Computed values

r²SCAN predicts that C₈H₇BrN₂ (space group #14) has a r2SCAN gap without the coupling of 3.11 eV.
r²SCAN predicts that Cs2 Ir1 O6 Rb1 (space group #225) has a r2SCAN gap without the coupling of 0.75 eV.
r²SCAN gives C₁₃H₁₄Cl₂N₂Zn (space group #11) a r2SCAN gap without the coupling of 3.96 eV.
r²SCAN gives C₉H₉Cl₃ (space group #2) a r2SCAN gap without the coupling of 4.17 eV.
r²SCAN predicts that F6 Ge1 Si1 (space group #69) has a r2SCAN gap without the coupling of 4.84 eV.
r²SCAN predicts that NbI₄ (niobium tetraiodide) (space group #36) has a r2SCAN gap without the coupling of 0.58 eV.
r²SCAN gives C₈H₆N₂S₆ (space group #14) a r2SCAN gap without the coupling of 0.62 eV.
r²SCAN gives C₈H₅NOS₂ (space group #33) a r2SCAN gap without the coupling of 2.95 eV.